DFT results

BaPd3Bi (Imma, #74) was studied in r2SCAN+rVV10, where its energy above the convex hull equals 61 meV per atom, its cohesive energy per atom equals 4.13 eV atom⁻¹, its density of states at the Fermi level equals 0.50 per eV per atom, its unrenormalized Sommerfeld coefficient γ_0 equals 5.85 mJ/(mol K²), its crystal density equals 9.02 g/cm3 and its formation energy per atom including spin-orbit coupling equals -0.486 eV atom⁻¹. melt-quenched amorphous SiO2-La2O3-ZrO2 (molar ratio 57.1:14.3:28.6) was studied in r2SCAN+rVV10 (remark: a learned potential made the glass), where its phonon entropy S_ph (T = 300 K) equals 2.16 k_B per atom and its zero-point energy equals 82.9 meV per atom. Within PET-MAD, harmonic, on a structure that the potential relaxed and DFT didn't, MoAu5P4 (P-1, #2) is found to have an ω_upper/ω_lower of the lowest phonon gap (MLIP, 1 if none) of 1.03, a zero-point vibrational energy (ZPVE) from a machine-learning interatomic potential of 35.8 meV per atom and a vibrational entropy at 298 K from a machine-learning potential of 359 J/(mol K). Within DFT (r2SCAN), V2Pd5Au (Pbam, #55) is found to have an energy above the convex hull of 2 meV per atom, a cohesive energy per atom of 4.42 eV atom⁻¹, a density of states at the Fermi level of 0.65 per eV per atom, an unrenormalized Sommerfeld coefficient γ_0 of 12.16 mJ/(mol K²), a crystal density of 11.47 g/cm3 and a formation energy per atom including spin-orbit coupling of -0.271 eV atom⁻¹. Within DFT (r2SCAN), VAlB4 (P6/mmm, #191) is found to have an energy above the convex hull of 39 meV per atom, a cohesive energy per atom of 5.88 eV atom⁻¹, a density of states at the Fermi level of 0.16 per eV per atom, an unrenormalized Sommerfeld coefficient γ_0 of 2.28 mJ/(mol K²) and a crystal density of 4.11 g/cm3. Within DFT (r2SCAN), V-phase Nb4Ni4Si7 is found to have an energy above the convex hull of 0.0 meV per atom, a cohesive energy per atom of 5.79 eV atom⁻¹, a density of states at the Fermi level of 0.43 per eV per atom, an unrenormalized Sommerfeld coefficient γ_0 of 15.3 mJ/(mol K²) and a crystal density of 6.80 g/cm3. Within DFT (r2SCAN), HfNi2Si2 (I4/mmm) is found to have a vibrational contribution to the entropy at 50 K of 10.0 J/(mol K), a vibrational contribution to the entropy at 100 K of 37.5 J/(mol K), a vibrational contribution to the entropy at 200 K of 90.0 J/(mol K), a vibrational contribution to the entropy at 298 K of 130.5 J/(mol K), a vibrational contribution to the entropy at 600 K of 211.0 J/(mol K) and a vibrational contribution to the entropy at 1000 K of 273.5 J/(mol K). Within PET-OMAD-S (machine-learned potential), BVO4 (I41/amd, #141) is found to have a wavenumber of the lowest-lying optical phonon at the Brillouin zone centre (negative if imaginary) of 161.9 cm-1, an average linear CTE at 300 K of 3.964 ppm/°C, a linear thermal expansion coefficient perpendicular to the c axis at 300 K of 4.572 ppm/°C, a linear thermal expansion coefficient parallel to the c axis at 300 K of 2.749 ppm/°C, an average Grüneisen parameter at 300 K of 1.001 and an isobaric heat capacity at 300 K of 89.58 J/(mol K). Ac4Al3CrO12 (Im-3m) was studied in r2SCAN, quasi-harmonic to first order, at constant pressure, with the electrons' part, if any, where its r2SCAN isobaric heat capacity at 300 K equals 394 J/(mol K). Within DFT (r2SCAN), SrAgZn2Ge (Imm2, #44) is found to have an energy above the convex hull of 67 meV per atom, a cohesive energy per atom of 2.63 eV atom⁻¹, a density of states at the Fermi level of 0.32 per eV per atom, an unrenormalized Sommerfeld coefficient γ_0 of 3.80 mJ/(mol K²) and a crystal density of 6.40 g/cm3. Within DFT (r2SCAN), Gd2HfO5 (Cmcm, #63) is found to have a vibrational contribution to the entropy at 50 K of 14.4 J/(mol K), a vibrational contribution to the entropy at 100 K of 50.4 J/(mol K), a vibrational contribution to the entropy at 200 K of 122.4 J/(mol K), a vibrational contribution to the entropy at 298 K of 180.8 J/(mol K), a vibrational contribution to the entropy at 600 K of 304.8 J/(mol K) and a vibrational contribution to the entropy at 1000 K of 402.4 J/(mol K). Within DFT (r2SCAN), CrNiPdPt (I-4m2, #119) is found to have an energy above the convex hull of 60 meV per atom, a cohesive energy per atom of 4.67 eV atom⁻¹, a density of states at the Fermi level of 0.90 per eV per atom, an unrenormalized Sommerfeld coefficient γ_0 of 8.48 mJ/(mol K²), a crystal density of 12.54 g/cm3 and a formation energy per atom including spin-orbit coupling of -0.182 eV atom⁻¹.